Simulation summary

- Cu3O4 (space group P-1): r2SCAN volume of the conventional unit cell (7 atoms) 80.01 Å³
- Nb3 Pt8 V1 (space group Immm): HSE06 unit cell volume 376.7 Å³, number of formula units Z 2, volume per atom 15.70 Å³
- MgHf11Si8 (space group P4/m): PBE unit cell volume (20 atoms) 363.1 Å³, volume per atom 18.16 Å³
- alpha-mercuric sulfide: rev-vdW-DF2 unit-cell volume 144.9 Å³, number of atoms in the cell 6
- In1 Si5 (space group P4/mmm): BEEF-vdW volume of the unit cell (Z = 1) 103.4 Å³
- beta-WB (space group Cmcm): r2SCAN+SOC unit cell volume 82.68 Å³, number of formula units Z 4
- Mo1 Se2 Ta2 Te4 (space group P3m1): rev-vdW-DF2 cell volume V 228.4 Å³, number of atoms in the cell 9, volume per atom 25.38 Å³
- Y4Ni3RuSi4 (space group P-4m2): r2SCAN unit cell volume (Z = 1) 215.0 Å³, volume per atom 17.92 Å³
- Cs2 Pb2 Se2 Te1 (space group C2/m): r2SCAN+rVV10 unit cell volume (Z = 2) 539.3 Å³, volume per atom 38.52 Å³
- Nb1 Pt8 Ta3 (space group Immm): r2SCAN unit cell volume 388.2 Å³, number of atoms in the cell 24, volume per atom 16.18 Å³
- F1 Lu1 O3 Se1 (space group P21/m): PBEsol unit cell volume 189.7 Å³, number of atoms in the cell 12
- Ni2 Sc1 (space group Fd-3m): r2SCAN+rVV10 conventional cell volume 318.0 Å³, number of atoms in the cell 24
- cubic disodium sulfide: r2SCAN unit-cell volume 275.9 Å³, number of atoms in the cell 12
- Ag1 Na1 Po6 (space group Pm-3m): r2SCAN+rVV10 cell volume (8 atoms) 264.6 Å³, volume per atom 33.08 Å³
- Ba2 O3 Sr1 (space group Immm): SevenNet-0 (machine-learned potential) volume of the unit cell (Z = 2) 247.1 Å³
- Mo3 Se8 W1 (space group Pm): rev-vdW-DF2 unit-cell volume 258.5 Å³, number of formula units Z 1
- H6 K2 Ni1 Pd1 (space group P-3m1): PBEsol conventional cell volume 133.9 Å³, number of formula units Z 1
- As1 Au5 Cu1 (space group P4/mmm): PBEsol unit cell volume 121.9 Å³, number of formula units Z 1
- Co1 Ga2 Pt1 (space group P4/mmm): r2SCAN conventional cell volume 53.12 Å³, number of formula units Z 1
- Cd1 Mg1 Pb2 Sn2 Te6 (space group C2): r2SCAN cell volume 759.2 Å³, number of formula units Z 2
- Ca1 O16 W4 Zn3 (space group P2): PET-OMAD-S+D3(BJ) (machine-learned potential) cell volume 269.0 Å³, number of atoms in the cell 24
- Li2 Nb1 O6 Ta1 (space group R3): SevenNet-0 (machine-learned potential) unit cell volume (hexagonal axes, 30 atoms) 348.1 Å³, volume per atom 11.60 Å³
- glaserite-type K3NaCr2O8: SevenNet-0 (machine-learned potential) unit-cell volume (14 atoms) 235.3 Å³
- Ba1 In1 Pd2 Sn1 (space group P4/nmm): r2SCAN conventional cell volume 246.0 Å³, number of formula units Z 2
- B1 Ga4 P5 (space group R3m): PBEsol cell volume (hexagonal axes, 30 atoms) 551.0 Å³
- Hg1 Mg1 Se2 (space group P3m1): vdW-DF-cx volume of the unit cell (4 atoms) 114.6 Å³, volume per atom 28.66 Å³
- Ag1 Ni1 (space group R-3m): TM cell volume V (hexagonal axes) 164.9 Å³, number of formula units Z 6, volume per atom 13.74 Å³
- Pd1 Sn1 Sr1 (space group Pnma): PBE volume of the unit cell 303.8 Å³, number of atoms in the cell 12, volume per atom 25.32 Å³
- B1 Ru1 W1 (space group C2/m): r2SCAN unit cell volume 138.7 Å³, number of atoms in the cell 12
- Br2 Cs2 I4 Pb1 Sn1 (space group Pmmm): revPBE+D3(BJ) cell volume V 454.5 Å³, number of formula units Z 1
- Cr1 Ir6 Mo1 (space group P4/mmm): MACE-MPA-0 (machine-learned potential) unit cell volume (Z = 1) 115.0 Å³
- In (space group I4/mmm): revPBE unit cell volume 56.84 Å³, number of atoms in the cell 2, volume per atom 28.42 Å³